First-principles data

NbCo4Al3 (I4/mmm) was studied in DFT (PBEsol) (remark: another spin order may be lower), where its magnetic moment equals 2.08 μB per formula unit.

Within r2SCANh, Sr2HfZrO6 (Fm-3m, no. 225) is found to have a total magnetic moment per formula unit of 0.00 μB.